DFT results

Task: estimate the r2SCAN+rVV10 result for ZnC4O4·2H2O (C2/c).
Answer: interfacial adhesion work W_adh with Ag(111) at the r²SCAN+rVV10 level 0.36 J/m2